formula; space group; case; functional; remark; result; expt.
CsCa(CO3)F; P-62m; -; r2SCAN; -; "one-dimensional r.m.s. amplitude of vibration of cesium atoms at 0 K 0.043 Å; one-dimensional r.m.s. amplitude of vibration of calcium atoms at 0 K 0.048 Å; one-dimensional r.m.s. amplitude of vibration of carbon atoms at 0 K 0.054 Å; one-dimensional r.m.s. amplitude of vibration of oxygen atoms at 0 K 0.067 Å; one-dimensional r.m.s. amplitude of vibration of fluorine atoms at 0 K 0.073 Å"; -
tetragonal Cd2GeSiAs4; I-42m, #121; -; r2SCAN; -; near-Fermi-level density of states (DOS, window half-width ≈ 0.2 eV) 0.124 states/eV per atom; -
trigonal Sc2O2S; P-3m1, #164; +3% biaxial strain in the (0001) plane; WC; -; "energy difference ΔE with respect to the unstrained lattice 18.69 meV/atom; average in-plane normal stress (+ tensile, − compressive) 7.154 GPa"; -
WTe2; P-6m2; -; r²SCAN+rVV10; -; "E above hull 65 meV/atom; cohesive energy of the solid 4.52 eV atom⁻¹; crystallographic density Dx 8.59 g cm⁻³; E_form (SOC) -0.019 eV atom⁻¹"; "WTe2 (Pmn21): formation enthalpy = -0.131 eV/atom (single crystal, 298.15 K, fluorine combustion calorimetry); WTe2 (orthorhombic, Pmn21): density = 9.43 g/cm³ (298 K)"
MnMoPtNi; Pmmm; -; PBEsol; doubtful; net spin moment 0.27 μ_B/atom; -
monoclinic Na3Y2NpS6; C2/m, #12; -; r2SCAN; -; calculated energy gap 1.11 eV; -
CaPdH2; R-3m; -; r2SCAN; -; volume 14.6 Å³ per atom; -
hexagonal La2CuZnSi2; P-6m2, #187; (11-20)-oriented surface, 8.3 Å film; r2SCAN; -; surface energy per unit area 1.34 J/m2; -